First-principles data

Task: estimate the vdW-DF2 result for dicerium trioxide (P$\bar{3}$m1).
Answer: Ce spin moment 0.90 μ_B